Calculated properties

crystal, symmetry, method, result
Ag2C6H3O4SBr·H2O, P2_1/c, r2SCAN+rVV10, cell volume V 947.2 Å³; number of formula units Z 4
Mg8O8S3, P-4, r2SCAN+rVV10, unit cell volume (38 atoms) 440.8 Å³
MgCdZn2O4, Pmm2, PET-OMAD-S+D3(BJ) (machine-learned potential), volume of the unit cell 100.2 Å³; number of formula units Z 1
SiSn, P-6m2, hybrid DFT (HSE06), unit cell volume 108.0 Å³; number of atoms in the cell 4
La2SnN2Se2, I4/mmm, PET-OMat-S+D3(BJ) (machine-learned potential), cell volume 274.2 Å³; number of formula units Z 2; volume per atom 19.59 Å³
La2RhPt7Ge, Amm2, DFT (r2SCAN), unit cell volume 416.0 Å³; number of formula units Z 2
Sr3Al2Ge2, Immm, DFT (PBEsol), cell volume V (14 atoms) 385.4 Å³
LaTi2Pd2, Fmmm, hybrid DFT (HSE06), conventional cell volume 415.0 Å³; number of atoms in the cell 20; volume per atom 20.75 Å³
BaCuCoAs2, I-4m2, DFT (PBE), conventional cell volume (10 atoms) 208.2 Å³
LuGa2AlO6, R3, MACE-MPA-0 (machine-learned potential), unit cell volume (hexagonal axes) 315.8 Å³; number of formula units Z 3; volume per atom 10.53 Å³
Ta2Nb5V5, P2/m, DFT (PBEsol), volume of the conventional unit cell (12 atoms) 189.3 Å³
Hf2NbSb, P4/mmm, TPSS, unit cell volume 81.64 Å³; number of atoms in the cell 4; volume per atom 20.41 Å³
Zr2Sn, P4/nmm, HSE12s, unit cell volume 137.1 Å³; number of formula units Z 2
Re2Al, I4/mmm, RPBE, cell volume V 87.90 Å³; number of atoms in the cell 6
GeHf3O8, Pmmm, PW91, conventional cell volume (Z = 1) 145.9 Å³
RbHf5N6, P-3m1, DFT (r2SCAN), conventional cell volume (Z = 2) 311.5 Å³; volume per atom 12.98 Å³